DFT results

triclinic C8H14N4O (space group No. 2) / r²SCAN+rVV10 / C45: -0.2 GPa / C46: 0.3 GPa / C56: 0.5 GPa
2H-CuScO2 (space group P63/mmc), interstitial O / hybrid DFT (HSE06) / (+/0) charge transition level above the VBM: 0.84 eV / (+/0) charge transition level below the CBM: 2.82 eV / (0/-) charge transition level above the VBM: 1.69 eV / (0/-) charge transition level below the CBM: 1.98 eV / (-/2-) charge transition level above the VBM: 2.27 eV / (-/2-) charge transition level below the CBM: 1.40 eV